Task: estimate the LDA result for ZrCoAs (F-43m).
Answer: unit-cell volume (12 atoms) 187.6 Å³

Q: What does r2SCAN+rVV10 give for Rb2Pb2AsP (P3m1)?
A: The cell volume V is 202.0 Å³ and the number of atoms in the cell is 6.

Task: estimate the PET-MAD-S 1.6 (machine-learned potential) result for LuTaN2 (P63/mmc).
Answer: unit cell volume (Z = 2) 92.72 Å³

Task: estimate the HSE06 result for La2CrMoO8 (C2) (remark: doubtful).
Answer: unit cell volume (24 atoms) 327.1 Å³

Task: estimate the PBEsol result for orthorhombic Cu3AsS4.
Answer: unit-cell volume 283.2 Å³ and number of atoms in the cell 16

Task: estimate the r2SCAN+rVV10 result for CaB2C2 (I4/mcm).
Answer: volume of the unit cell 209.4 Å³ and number of formula units Z 4

Task: estimate the r2SCAN+rVV10 result for Sn5PtK4Ge4 (I4mm).
Answer: conventional cell volume 950.3 Å³ and number of atoms in the cell 28

Task: estimate the r2SCAN result for Cd2Au2Np (C2/m).
Answer: cell volume (Z = 2) 220.1 Å³

Task: estimate the r2SCAN+U result for Na2VSiO5 (P4/nmm).
Answer: unit cell volume (18 atoms) 209.3 Å³

Q: What does r2SCAN give for VS2 (vanadium disulfide) (I-42d)?
A: The unit cell volume is 290.0 Å³ and the number of formula units Z is 4.

Task: estimate the BLYP result for HfGeO4 (P-4m2).
Answer: unit cell volume (Z = 1) 68.91 Å³

Q: What does r2SCAN+rVV10 give for ZnLiSiPN4 (Pc)?
A: The volume of the conventional unit cell is 155.0 Å³ and the number of atoms in the cell is 16.

Q: What does PBEsol give for ScAlB2N4 (Pm)?
A: The conventional cell volume is 70.04 Å³ and the number of formula units Z is 1.

Task: estimate the r2SCAN result for Pd5Cu2Al (Pbam).
Answer: volume of the unit cell 221.8 Å³, number of formula units Z 2 and volume per atom 13.86 Å³

Task: estimate the MACE-MPA-0 (machine-learned potential) result for V2TiNbO8 (Imm2).
Answer: unit cell volume (Z = 2) 266.5 Å³

Task: estimate the r2SCAN result for ZrTi2WN2 (Amm2).
Answer: cell volume V (12 atoms) 157.3 Å³

Q: What does PBEsol give for Cu2ZnGeSTe3 (Cm)?
A: The cell volume V (16 atoms) is 388.7 Å³.

Q: What does r2SCAN give for CuPdCa2N (P4/mmm)?
A: The cell volume V is 89.10 Å³ and the number of atoms in the cell is 5.

Q: What does r2SCAN+rVV10 give for IrO(O2)F (Immm)?
A: The unit-cell volume (Z = 4) is 245.8 Å³.

Q: What does PBEsol give for RhMn3Ag2 (Pm)?
A: The conventional cell volume (6 atoms) is 87.07 Å³.

Task: estimate the r2SCAN result for KAsP2O7 (P-1).
Answer: cell volume (22 atoms) 298.3 Å³ and volume per atom 13.56 Å³

Q: What does PBEsol give for GaBa2O3Br (P4/nmm)?
A: The conventional cell volume (14 atoms) is 256.6 Å³ and the volume per atom is 18.33 Å³.

Task: estimate the r2SCAN+rVV10 result for NiZn2Al6 (P-62m).
Answer: cell volume V 133.2 Å³ and number of formula units Z 1

Task: estimate the rSCAN result for InBNP (P3m1).
Answer: cell volume V 55.21 Å³, number of formula units Z 1 and volume per atom 13.80 Å³